DFT results

Compound, Space group, Case, Theory, Remark, Result
La2Fe3Al9, "C2/c, No. 15", -, DFT (r2SCAN), -, electronic DOS at the Fermi energy 0.48 per eV per atom
CsLaCo2Br8, R-3, -, r2SCAN+U+rVV10, -, ΔHf -1.4 eV/atom
MgCoIrAl, "F-43m, No. 216", -, DFT (r2SCAN), -, Néel transition temperature 470 K; T_MFA 632 K; paramagnetic Curie temperature θp -497 K; energy span of the magnon dispersion 375 meV; spin-wave velocity vsw (maximum) 190 km s⁻¹
ordered CuSn0.5Si0.5Te2, "Fmm2, No. 42", -, hybrid DFT (HSE06), -, calculated direct band gap 0.81 eV; calculated band gap in the presence of spin-orbit coupling 0.15 eV; calculated minimum direct band gap with spin-orbit coupling 0.73 eV
digallium pentatelluride, "Cc, No. 9", -, r2SCAN+rVV10 and r2SCAN, -, mean longitudinal optical phonon energy 13 meV
I-4 ZnAl2Te4(100) on P63/mmc WSe2(0001), -, -, r2SCAN+rVV10, -, work of separation W_sep 0.154 J/m2; closest atomic contact across the interface 3.65 Å; interfacial dipole shift -0.0536 eV
CaAl2C2, "P-3m1, No. 164", -, DFT (r2SCAN), -, stiffness coefficient c11 315 GPa; stiffness coefficient c12 58.1 GPa; stiffness coefficient c13 48.0 GPa; stiffness coefficient c33 259 GPa; stiffness coefficient c44 110 GPa; stiffness coefficient c14 -19.6 GPa
Hg0.375Mg0.625Se/Hg0.5Mg0.5Se on GaSb(001), -, -, HSE06 + spin-orbit coupling, -, conduction band offset of Hg0.5Mg0.5Se with respect to Hg0.375Mg0.625Se -0.210 eV; valence band offset of Hg0.375Mg0.625Se with respect to Hg0.5Mg0.5Se -0.088 eV; calculated band gap Eg of Hg0.375Mg0.625Se 1.657 eV; calculated band gap Eg of Hg0.5Mg0.5Se 1.359 eV
Cu2BS3, "Cc, No. 9", evaluated at temperature T = 600 K, DFT (r2SCAN), -, median heat-carrier MFP 58 nm; median heat-carrier speed 3.1 km s⁻¹; median phonon lifetime (heat-carrying modes) 16 ps
Na2LiLu3S6, "C2/m, No. 12", -, DFT-PBEsol, -, atomic volume 20 A^3/atom
H2AlBr5, "P1, No. 1", -, HSE06+D3(BJ), -, calculated smallest direct gap 5.540 eV; GH 5.07 GPa; Young's modulus E in the Hill approximation 12.27 GPa; isotropic Poisson ratio (VRH) 0.210
Zr3Ni8Cu, "R3m, No. 160", -, DFT (r2SCAN), -, reflectance at 450 nm 56 %; reflectance at 550 nm 60 %; reflectance at 633 nm 63 %; reflectance at 650 nm 64 %
Ba2LaPaAs4, "P2/m, No. 10", -, r2SCAN shifted to the HSE06 gap + spin-orbit coupling, -, index of refraction at 589 nm for light polarized 8° from the c-axis 3.21; refractive index nb at 589 nm 3.29; refractive index n for 589 nm light polarised nearly normal to the b–c plane 3.34
Ca2YMgS4, "P2/m, No. 10", -, DFT (r2SCAN), -, modulus of rigidity 48.0 GPa; elastic modulus (E) 118 GPa; transverse contraction ratio 0.23; crystallographic density Dx 3.16 g cm⁻³; bulk modulus B 73.8 GPa; universal elastic anisotropy (AU) 0.36
TlCu2HfBr8, "P-1, No. 2", -, r2SCAN+rVV10, -, magnetization M 0.0 μB/atom
Pd8AuZn2, "C2/m, No. 12", -, DFT (r2SCAN), -, ΔHf -0.3 eV/atom
K4AgAuP2, C2/m, -, r2SCAN+rVV10 shifted to the HSE06 gap, -, calculated absorption onset energy minus bandgap 0.40 eV; direct absorption edge (α = 10 μm⁻¹) 2.29 eV; direct-transition absorption coefficient α(589 nm) 3.5 per μm; limiting efficiency of a 0.5-micrometre-thick solar cell based on the direct absorption spectrum 20.0 %
Co2PdPt8, "C2/m, No. 12", -, DFT (r2SCAN), -, zz component of the Co electric-field-gradient tensor in its principal axis system -4.00 ×10²¹ V/m²; EFG asymmetry parameter η at the Co site 0.06; absolute value of eQV_zz/h at the cobalt nucleus 40.7 MHz; highest nuclear quadrupole resonance frequency of cobalt 8.71 MHz; zz component of the Pd electric-field-gradient tensor in its principal axis system 1.30 ×10²¹ V/m²
α-bismuth monobromide, -, -, r2SCAN+rVV10, -, rms vibrational amplitude of bismuth along a single axis at T = 298 K 0.138 Å; rms vibrational amplitude of bromine along a single axis at T = 298 K 0.157 Å
ordered TaSi1.5Ge0.5C2, "I-4m2, No. 119", "(110) biaxial strain, ε∥ = -4.5%, ε⊥ = 0", hybrid DFT (HSE06), -, calculated electronic band gap 0.0 eV
SrZnPF, P4/nmm, C on P's site, r2SCAN with HSE06 band edges, further charges may be stable, (−1/0) defect level above the top of the valence band 0.60 eV; (−1/0) defect level below the bottom of the conduction band 1.11 eV
antimony phosphide, "P2/m, No. 10", -, r2SCAN+rVV10, -, compression modulus 30 GPa
YFe2Si2, "I4/mmm, No. 139", "neutral vacancy on the silicon sublattice, Si-rich conditions", DFT (r2SCAN), -, ΔEf 3.1 eV
tetragonal strontium titanate, "I4/mcm, No. 140", -, DFT (r2SCAN), -, titanium 3d occupation number per atom 2.0; occupied Ti 3d band centre relative to the VBM -3.35 eV; oxygen 2p occupation number per atom 5.1; occupied O 2p band centre relative to the VBM -2.26 eV